Computed values

* interface of Al0.8125Ga0.1875N with AlN on a (0001) AlN substrate: HSE06+SOC (remark: this method failed a lab check: barrier for holes) valence band step from AlN to Al0.8125Ga0.1875N 0.089 eV
* LuSeCl in F-43m, no. 216: PBEsol wavenumber of the lowest-lying optical phonon at the Brillouin zone centre (negative if imaginary) 116.6 cm^-1, average high-frequency dielectric constant 6.181, optical absorption threshold at 10 per micron 3.070 eV, reflectance R at λ = 589 nm 23.15 %, RI at 589 nm 2.855, extinction coefficient k at 589 nm 0.006
* NiAl(110) on diamond-structured C(111): r2SCAN+rVV10 interfacial spacing d 1.95 Å
* InTa(PO4)2(SO4) in Cc: r2SCAN average Bader charge of In 2.19 e, average Bader charge of Ta 3.15 e, average Bader charge of P 3.91 e, average Bader charge of S 4.16 e, average Bader charge of O -1.44 e
* Ca3Si2P4 in P2_1/c, no. 14, hole-type charge carriers: HSE06+SOC (PF/τ)_max (300 K) 3.5 ×10¹⁰ W/(m K² s), (PF/τ)_max (600 K) 8.1 ×10¹⁰ W/(m K² s), (PF/τ)_max (900 K) 14 ×10¹⁰ W/(m K² s)
* SnSr3O4 in I-43m, no. 217: r2SCAN formation enthalpy -2.60 eV per atom
* Au2Y7Se2 in Imm2, no. 44: r2SCAN mean Bader basin volume V_Bader of Y 20.4 Å^3, mean Bader basin volume V_Bader of Au 40.4 Å^3, mean Bader basin volume V_Bader of Se 33.2 Å^3
* ordered Rb1.5Na0.5NpSe3 in C2/m, no. 12: r2SCAN+rVV10 formation enthalpy -1.61 eV per atom
* Pb3P2O8 in C2/c, no. 15: r2SCAN averaged Pb self-IFC 99 N/m, averaged P self-IFC 947 N/m, averaged O self-IFC 294 N/m
* Zn5Au6Mg in Immm, no. 71: SevenNet-l3i5 (machine-learned potential) (remark: doubtful: it relaxed to a cell whose proportions differ from the given one's by over 8%) wavenumber of the lowest-lying optical phonon at the Brillouin zone centre (negative if imaginary) 24.42 cm^-1
* ordered In0.5Al0.5F2 in P4/mmm, no. 123: r2SCAN shifted to the HSE06 gap ordinary refractive index at 589 nm 1.88, refractive index along the c axis at 589 nm 1.72
* CuRaTe2O7 in Ama2, no. 40: r2SCAN CBM effective mass 2.30 m_0
* Ir2V2Ca in I4/mmm, no. 139: r2SCAN elastic stiffness C11 221 GPa, elastic stiffness C12 100 GPa, elastic stiffness C13 112 GPa, elastic stiffness C33 230 GPa, elastic stiffness C44 53.4 GPa, elastic stiffness C66 56.5 GPa
* BaAl4S7 in Pmn21, interstitial Al: DD-RSH-CAM (remark: further charges may be stable) (3+/2+) defect level above the top of the valence band 1.54 eV, (3+/2+) defect level below the bottom of the conduction band 3.38 eV, (2+/+) defect level above the top of the valence band 2.44 eV, (2+/+) defect level below the bottom of the conduction band 2.49 eV
* MnKCsI4 in P2_1/m, no. 11: r2SCAN+U+rVV10 conduction-band density-of-states effective mass 11 m_0, effective conduction band density of states (300 K) 9.2e+20 cm⁻³, energy separation to the next conduction band of the same spin 0.00 eV, hole eff. mass 1.7 m_0, valence band DOS mass 2.7 m_0, effective density of states in the valence band at 300 K 1.1e+20 cm⁻³
* Hg2AsI2 in P-1, no. 2, under 8 GPa pressure: r2SCAN+D3(BJ) longest I bond length in the first coordination shell 2.739 Å, volume change -20.67 %